First-principles data

Task: estimate the r2SCAN meta-GGA result for the (100) surface of ScCoH3 (space group Cmcm) (3.4 Å film).
Answer: largest spin moment on one atom 0.979 μB

Q: What does r2SCAN meta-GGA give for Bi<sub>Cd</sub> in orthorhombic rubidium cadmium zirconium fluoride (RbCdZrF<sub>7</sub>) (space group Cmcm) (on 1 of 4 sublattice sites) (remark: doubtful: two programs disagree under PBEsol)?
A: The largest spin moment on one atom is 0.234 μB.

Q: What does DFT (PBEsol) give for cubic intermetallic HoGa<sub>2</sub> (space group Fd-3m)?
A: The largest spin moment on one atom is 3.506 μB.
As measured, HoGa2 (P6/mmm) has an ordered moment of 9.5 μB (for Ho, 4.2 K).

Q: What does r2SCAN meta-GGA give for tetragonal neptunium bromide (NpBr<sub>4</sub>) (space group I4<sub>1</sub>/amd) (+1.5% (100) biaxial strain)?
A: The largest spin moment on one atom is 3.094 μB, the energy relative to the unstrained cell is 2.908 meV/atom and the mean in-plane stress, positive in tension is 0.939 GPa.

Q: What does BEEF-vdW give for Ti<sub>Ni</sub> in rhombohedral barium nickel oxide (Ba<sub>3</sub>NiO<sub>4</sub>) (space group R-3c) (on 1 of 4 sublattice sites) (remark: doubtful: the run may have ended in a false, metastable or unconverged electronic or spin state)?
A: The largest spin moment on one atom is 1.181 μB.

Task: estimate the PBE+U result for CsMn4O5F (space group P-4m2).
Answer: largest spin moment on one atom 4.300 μB

Task: estimate the HSE06 hybrid DFT result for Ba2V2Se2OF2 (space group I4/mmm) (remark: not the ground state).
Answer: largest spin moment on one atom 2.382 μB

Q: What does mBEEF give for monoclinic rubidium osmium oxide (Rb<sub>4</sub>OsO<sub>4</sub>) (space group C2/m)?
A: The largest spin moment on one atom is 1.314 μB.